{"compound": "β′-As2Te3", "method": "r²SCAN+rVV10", "volume of the conventional unit cell [Å³]": 1145, "number of formula units Z": 8, "volume per atom [Å³]": 28.62}
{"compound": "HgSnBiP", "space_group": "I212121", "method": "HISS", "unit cell volume (16 atoms) [Å³]": 486.1}
{"compound": "Ta4Se3S5", "space_group": "Cm", "method": "HSE06+D3(BJ)", "volume of the conventional unit cell (24 atoms) [Å³]": 451.5, "volume per atom [Å³]": 18.81}
{"compound": "Mg2Sc3Hf", "space_group": "P4/mmm, No. 123", "method": "vdW-DF-C09", "unit cell volume (6 atoms) [Å³]": 135.9, "volume per atom [Å³]": 22.65}
{"compound": "Mn2Fe3Pt3", "space_group": "Pmm2, No. 25", "method": "PET-OMat-S (machine-learned potential)", "volume of the conventional unit cell [Å³]": 99.55, "number of atoms in the cell": 8}
{"compound": "ordered Ba0.75Ca0.25", "space_group": "P4/mmm, No. 123", "method": "PBEsol", "cell volume V (4 atoms) [Å³]": 213.8}
{"compound": "ScTe2", "space_group": "Immm, No. 71", "method": "PET-OMAD-S (machine-learned potential)", "volume of the conventional unit cell (12 atoms) [Å³]": 311.5}
{"compound": "Sr6BiFe(BO3)6", "space_group": "R-3, No. 148", "method": "r²SCAN+U", "volume of the conventional unit cell (hexagonal axes, Z = 3) [Å³]": 1205}
{"compound": "Pb", "space_group": "Fm-3m, No. 225", "method": "r²SCAN+rVV10", "cell volume [Å³]": 121.8, "number of atoms in the cell": 4}
{"compound": "MgZn2Se3", "space_group": "Cm, No. 8", "method": "HSE06", "unit-cell volume (Z = 4) [Å³]": 581.4, "volume per atom [Å³]": 24.23}
{"compound": "Cd5Zn2Te7", "space_group": "R3m, No. 160", "method": "PBEsol", "volume of the unit cell (hexagonal axes) [Å³]": 1364, "number of atoms in the cell": 42, "volume per atom [Å³]": 32.49}
{"compound": "PdTe2", "space_group": "P-3m1, No. 164", "method": "PBE", "unit-cell volume (3 atoms) [Å³]": 78.02, "volume per atom [Å³]": 26.01}
{"compound": "Zr3TiS8", "space_group": "R-3m", "method": "MACE-MPA-0+D3(BJ) (machine-learned potential)", "cell volume (hexagonal axes, 36 atoms) [Å³]": 786.9}
{"compound": "SrPt3Zn2", "space_group": "P6/mmm, No. 191", "method": "r2SCAN", "cell volume [Å³]": 108.8, "number of formula units Z": 1}
{"compound": "Ag3TaO4", "space_group": "P4_122, No. 91", "method": "r2SCAN", "volume of the unit cell (32 atoms) [Å³]": 450.2, "volume per atom [Å³]": 14.07}
{"compound": "Sr2ScBi2", "space_group": "Ibam, No. 72", "method": "r²SCAN+rVV10", "volume of the conventional unit cell (20 atoms) [Å³]": 725.2}